{"formula": "CsAg2CrCl8", "sg": "P-1", "xc": "r²SCAN+U+rVV10", "mean local plus induced spin moment per Ag atom [μB]": 1, "mean local plus induced spin moment per Cr atom [μB]": 3}